First-principles data

Formula & Functional & Interface binding energy [meV/Å²] & Interlayer distance d [Å] & Interface dipole [eV] \\
\hline
bilayer with InSe on top of MgPSe3 & r2SCAN+rVV10 & 11.5 & 3.52 & 0.0526 \\